First-principles data

formula & symmetry & case & method & remark & result \\
\hline
BaAgAsS3 & C2/m & - & r²SCAN+rVV10 & - & electrons per atom (filled shells, Ag 4d) 9.8; band centre from the valence band top (filled shells, Ag 4d) -3.24 eV; electrons per atom (filled shells, Ba 5p) 6.0; band centre from the valence band top (filled shells, Ba 5p) -12.84 eV; electrons per atom (filled shells, As 4s) 1.7; band centre from the valence band top (filled shells, As 4s) -10.88 eV \\
Ca$_2$PdRh & No. 225 & - & hybrid DFT (HSE06) & - & lowest optical phonon at the zone centre (negative if imaginary) 88.64 cm⁻¹ \\
Ni$_2$PdCu$_5$ & No. 12 & - & DFT (r2SCAN) & - & formation energy 0.02 eV/atom \\
Pd$_2$Cu$_8$Zn & No. 2 & - & DFT (r2SCAN) & - & field gradient Vzz (Pd) -1.70 ×10²¹ V/m²; field gradient's asymmetry (Pd) 0.22; quadrupole coupling size (Pd) 27.1 MHz; highest NQR line (Pd) 8.04 MHz; field gradient Vzz (Zn) -2.34 ×10²¹ V/m²; field gradient's asymmetry (Zn) 0.51 \\
Si$_{0.73}$Ba$_{0.27}$O$_{1.73}$ glass & - & - & r²SCAN with HSE06's shift & a learned potential made the glass & computed Tauc gap 6.29 eV; refractive index at 633 nm 1.588 \\
K$_4$ScPu$_3$O$_{12}$ & No. 87 & - & r²SCAN+U & - & field gradient Vzz (K) 0.42 ×10²¹ V/m²; field gradient's asymmetry (K) 0.53; quadrupole coupling size (K) 0.615 MHz; highest NQR line (K) 0.322 MHz; field gradient Vzz (Sc) -2.90 ×10²¹ V/m²; field gradient's asymmetry (Sc) 0.20 \\
scheelite-type silver pertechnetate & - & - & DFT (r2SCAN) & - & electron Frohlich coupling 2.25; electron polaron binding 67 meV; electron polaron mass 1.9 m_e; hole Frohlich coupling 3.36; hole polaron binding 104 meV; hole polaron mass 6.7 m_e \\
InAlN$_2$ & No. 26 & - & r²SCAN+rVV10 & - & change of the mean refractive index with pressure -4.78 10⁻³ per GPa; largest stress-optic coefficient 4.40 per TPa; largest acousto-optic figure of merit for longitudinal sound 3.01 10⁻¹⁵ s³/kg; largest Brillouin figure n⁷p²/ρv 201 10⁻⁹ m² s/kg \\
Mo$_3$Al$_2$Ge$_4$ & No. 5 & - & DFT (r2SCAN) & - & mean interband ε2 from 800 to 2500 nm 13 \\
Bi2SnS4 & Pnma & - & r²SCAN+rVV10 shifted to the HSE06 gap & - & refractive index at long wavelengths 3.71; electronic permittivity 13.8; refractive index at 589 nm 4.97; birefringence at long wavelengths 0.262; birefringence at 589 nm 0.365; onset of direct absorption at 1 per μm 1.47 eV \\
Hf$_2$Ti$_3$NbN$_6$ & No. 164 & - & BEEF-vdW & - & computed band gap 0.00 eV \\
MgBe$_2$N$_2$ & No. 164 & free holes & r²SCAN with spin–orbit coupling & - & highest power factor over relaxation time (300 K) 12 ×10¹⁰ W/(m K² s); highest power factor over relaxation time (600 K) 33 ×10¹⁰ W/(m K² s); highest power factor over relaxation time (900 K) 60 ×10¹⁰ W/(m K² s) \\